Calculated properties

- Ni2WSe4 in I-42m, at 600 K: r2SCAN+rVV10 median speed (heat carriers along the best direction) 1.2 km/s, median lifetime (heat carriers along the best direction) 7.1 ps
- CeH₂CP₂O₆ in C2/m, monoclinic, absolute temperature 600 K: r2SCAN+U median speed (heat carriers) 2.9 km/s, median lifetime (heat carriers) 5.5 ps
- barium dysprosium copper telluride BaDyCuTe₃ in Cmcm, orthorhombic, absolute temperature 300 K: r2SCAN+rVV10 median speed (heat carriers along the worst direction) 1.4 km/s, median lifetime (heat carriers along the worst direction) 25 ps
- MoBaSbO₆ in P312, trigonal, absolute temperature 600 K: r2SCAN+U median speed (heat carriers along the worst direction) 1.7 km/s, median lifetime (heat carriers along the worst direction) 4.3 ps
- rubidium copper oxide RbCuO₂ in Cmcm, orthorhombic, absolute temperature 300 K: r2SCAN median speed (heat carriers along the best direction) 4.1 km/s, median lifetime (heat carriers along the best direction) 1.3 ps
- BaGeB₂O₆ in R3̄, rhombohedral, absolute temperature 300 K: r2SCAN median speed (heat carriers along the worst direction) 2.0 km/s, median lifetime (heat carriers along the worst direction) 18 ps
- manganese molybdenum oxide MnMo₂O₈ in P1̄, triclinic, absolute temperature 600 K: r2SCAN+U+rVV10 median speed (heat carriers along the worst direction) 1.3 km/s, median lifetime (heat carriers along the worst direction) 5.6 ps
- NiKAsO₄ in R3̄, rhombohedral, absolute temperature 600 K: r2SCAN+U median speed (heat carriers along the best direction) 2.4 km/s, median lifetime (heat carriers along the best direction) 7.2 ps
- CuSbTe₂ (copper antimony ditelluride) in Pnma, orthorhombic, absolute temperature 300 K: r2SCAN+rVV10 median speed (heat carriers along the best direction) 1.2 km/s, median lifetime (heat carriers along the best direction) 16 ps
- BiS₂ (bismuth disulfide) in C2/m, monoclinic, absolute temperature 300 K: r2SCAN+rVV10 median speed (heat carriers along the worst direction) 0.94 km/s, median lifetime (heat carriers along the worst direction) 18 ps
- CuBiSrOSe₂ in P2₁/m, monoclinic, absolute temperature 300 K: r2SCAN median speed (heat carriers along the worst direction) 1.6 km/s, median lifetime (heat carriers along the worst direction) 8.4 ps
- UCs₂O₂Se₂ in C2/m, monoclinic, absolute temperature 300 K: r2SCAN+rVV10 median speed (heat carriers along the best direction) 1.1 km/s, median lifetime (heat carriers along the best direction) 7.4 ps
- BaGdCuSe3 in Cmcm, at 600 K: r2SCAN+rVV10 median speed (heat carriers along the best direction) 1.6 km/s, median lifetime (heat carriers along the best direction) 5.1 ps
- CaV₂O₆ (calcium metavanadate) in C2/m, monoclinic, absolute temperature 300 K: r2SCAN median speed (heat carriers along the worst direction) 1.8 km/s, median lifetime (heat carriers along the worst direction) 2.7 ps
- yttrium bismuth telluride YBiTe₃ in P2₁/m, monoclinic, absolute temperature 600 K: r2SCAN+rVV10 median speed (heat carriers along the best direction) 1.0 km/s, median lifetime (heat carriers along the best direction) 8.5 ps
- potassium cobalt vanadium oxide K₂CoV₂O₇ in P4̄2₁m, tetragonal, absolute temperature 300 K: r2SCAN+U median speed (heat carriers along the best direction) 1.7 km/s
- Tl2Te3O7 in P-1, at 300 K: r2SCAN median speed (heat carriers along the best direction) 0.83 km/s, median lifetime (heat carriers along the best direction) 1.1 ps
- TmCsSiS₄ in P2₁2₁2₁, orthorhombic, absolute temperature 600 K: r2SCAN+rVV10 median speed (heat carriers along the worst direction) 1.3 km/s, median lifetime (heat carriers along the worst direction) 6.6 ps
- SmB₃O₆ (samarium metaborate) in C2/c, monoclinic, absolute temperature 600 K: r2SCAN median speed (heat carriers along the best direction) 3.1 km/s, median lifetime (heat carriers along the best direction) 0.52 ps
- rubidium lutetium oxide RbLuO₂ in R3̄m, rhombohedral, absolute temperature 600 K: r2SCAN median speed (heat carriers along the worst direction) 1.7 km/s, median lifetime (heat carriers along the worst direction) 5.3 ps
- cobalt chromium sulfide CoCrS₃ in P2₁/m, monoclinic, absolute temperature 600 K: r2SCAN median speed (heat carriers along the worst direction) 2.1 km/s, median lifetime (heat carriers along the worst direction) 11 ps
- Ba3InCl3F6 in P63/m, at 300 K: r2SCAN median speed (heat carriers along the worst direction) 1.5 km/s, median lifetime (heat carriers along the worst direction) 11 ps
- iron tantalum telluride Fe₂TaTe₃ in P2₁/m, monoclinic, absolute temperature 600 K: r2SCAN+rVV10 median speed (heat carriers along the worst direction) 1.0 km/s, median lifetime (heat carriers along the worst direction) 32 ps
- LiBiPd2O4 in P4/nmm, at 300 K: r2SCAN median speed (heat carriers along the worst direction) 1.3 km/s, median lifetime (heat carriers along the worst direction) 74 ps
- TiSb3S8 in R-3m, at 600 K: r2SCAN+rVV10 median speed (heat carriers along the worst direction) 1.6 km/s, median lifetime (heat carriers along the worst direction) 37 ps
- sodium platinum selenide Na₂PtSe₂ in Cmc2₁, orthorhombic, absolute temperature 300 K: r2SCAN median speed (heat carriers along the worst direction) 1.1 km/s, median lifetime (heat carriers along the worst direction) 12 ps
- BiTeSe in C2/m, monoclinic, absolute temperature 600 K: r2SCAN+rVV10 median speed (heat carriers along the worst direction) 1.1 km/s, median lifetime (heat carriers along the worst direction) 8.8 ps
- ZnRbBP₂O₈ in P1̄, triclinic, absolute temperature 300 K: r2SCAN median speed (heat carriers along the worst direction) 1.4 km/s, median lifetime (heat carriers along the worst direction) 6.5 ps
- o-phosphoric anhydride, absolute temperature 600 K: r2SCAN median speed (heat carriers) 2.6 km/s
- K₂B₂Se₇ in C2/c, monoclinic, absolute temperature 600 K: r2SCAN+rVV10 median speed (heat carriers along the worst direction) 1.0 km/s, median lifetime (heat carriers along the worst direction) 7.9 ps
- potassium lithium titanium arsenide K₂LiTiAs₂ in Ibam, orthorhombic, absolute temperature 600 K: r2SCAN+rVV10 median speed (heat carriers along the best direction) 1.8 km/s, median lifetime (heat carriers along the best direction) 4.5 ps
- ZnB₂O₄ (zinc metaborate) in C2/c, monoclinic, absolute temperature 600 K: r2SCAN median speed (heat carriers along the worst direction) 2.1 km/s, median lifetime (heat carriers along the worst direction) 1.2 ps